## lacunar spinel GaV4Se8 in F-43m
HSEsol results
cell volume V (52 atoms): 1057 Å³

## BeCd4S5 in I-4m2
DFT-PBEsol results
cell volume V (20 atoms): 445.4 Å³

## TiMoC in R-3m
DFT-PBEsol results
cell volume V (hexagonal axes, 18 atoms): 223.5 Å³
volume per atom: 12.42 Å³

## RbAuH2 in R-3m
DFT-r2SCAN results
cell volume V (hexagonal axes, 12 atoms): 298.2 Å³
volume per atom: 24.85 Å³

## ZrRhNiCu in Pmmm
MACE-MPA-0 (machine-learned potential) results
cell volume V (4 atoms): 57.90 Å³

## TiO2-II
rigid-ion Morse (force field) results
cell volume V: 124.9 Å³
number of atoms in the cell: 12
volume per atom: 10.41 Å³

## Nb2WCo4Ag in Pmmm
DFT-PBEsol results
cell volume V (8 atoms): 105.5 Å³
volume per atom: 13.19 Å³

## WMoSSe3 in P2_1/m
r2SCAN+D3(BJ)-ATM results
cell volume V: 242.5 Å³
number of formula units Z: 2

## Li2AgIn in F-43m
MACE-MPA-0 (machine-learned potential) results
cell volume V (16 atoms): 289.7 Å³

## Co2Au2Se5 in P21/m
r2SCAN+rVV10 results
cell volume V: 361.3 Å³
number of atoms in the cell: 18

## In2AlSbAs2 in Imm2
DFT-PBEsol results
cell volume V (12 atoms): 340.4 Å³

## fergusonite YNbO4 in C2/c
rev-vdW-DF2 results
cell volume V: 295.7 Å³
number of atoms in the cell: 24

## Cr3B4 in Immm
DFT-PBE results
cell volume V (14 atoms): 111.6 Å³

## Ni3InGa2 in P6/mmm
DFT-r2SCAN results
cell volume V (Z = 1): 88.62 Å³
volume per atom: 14.77 Å³

## Pt3TeSSe4 in Cm
rVV10 results
cell volume V (18 atoms): 400.9 Å³
volume per atom: 22.27 Å³

## LiH3NI in P2_1
MACE-MPA-0+D3(BJ) (machine-learned potential) results
cell volume V: 190.9 Å³
number of atoms in the cell: 12

## Ti3Sn2O10 in Cmm2
DFT-HSE06 results
cell volume V: 659.4 Å³
number of atoms in the cell: 60

## Ag2MgTiS4 in C2/m
DFT-r2SCAN results
cell volume V: 335.2 Å³
number of formula units Z: 2

## SbBr4 in P-43m
r2SCAN+rVV10 results
cell volume V: 169.6 Å³
number of atoms in the cell: 5
volume per atom: 33.92 Å³

## W6AlGe in Pm-3
DFT-r2SCAN results
cell volume V: 122.5 Å³
number of formula units Z: 1

## TiAu in Cmcm
DFT-r2SCAN results
cell volume V (8 atoms): 138.3 Å³
volume per atom: 17.29 Å³

## EuRu4B4 in P4_2/nmc
DFT-PBE results
cell volume V (Z = 2): 213.8 Å³

## Er3Mn4Co5Pb6 in Cmmm
DFT-PBE results
cell volume V (36 atoms): 737.3 Å³

## beta-SeO2
r2SCAN+rVV10 results
cell volume V: 167.2 Å³
number of atoms in the cell: 12